r²SCAN+rVV10 predicts that BaSrAuP (F-43m) (at 300 K) has a frequency below which heat is carried (50%) of 49 cm-1 and a frequency below which heat is carried (90%) of 161 cm-1. SOGGA predicts that a neutral yttrium vacancy in SnGaY2Ge (P21/m, no. 11) (relative to the pure elements, supercell of 30 atoms) (remark: doubtful: it includes the strain energy of another functional's geometry) has a defect formation energy of 3.95 eV. r²SCAN+U gives MnPb5Sb2O11 (Cmcm, no. 63) a hole mass (along a) of 5.2 m_e and a hole mass (along c) of 9.7 m_e. r²SCAN, with independent particles predicts that Ni4La3As4 (Immm, no. 71) has a film's extinction coefficient k at 193 nm of 2.21, a film's refractive index n at 193 nm of 1.87 and a thickness for an optical density of 3 at 193 nm of 48 nm. r²SCAN with hybrid band edges predicts that an a-Hf0.5Sn0.5O1.22N0.52/GaN gate stack (remark: a learned potential made the glass; this method failed a lab check: barrier for electrons) has an electron barrier of -0.263 eV. PBEsol+DMFT predicts that wurtzite MnTe (remark: not the ground state) has a largest lasting moment of a d shell in the paramagnet of 4.826 μB and a largest instantaneous moment of a d shell of 4.844 μB. r2SCAN predicts that Li2U4W4O25 (C2/c) has a calculated least direct gap of 2.42 eV and a calculated band gap with spin-orbit coupling of 2.05 eV. r2SCAN predicts that Ga2Zn2Sr3 (C2/m, no. 12) has a shear modulus of 19.4 GPa, a Young's modulus of 48.7 GPa, a Poisson ratio of 0.25, a density of 4.36 g/cm³, a hydrostatic bulk modulus of 32.7 GPa and a universal anisotropy index of 0.44.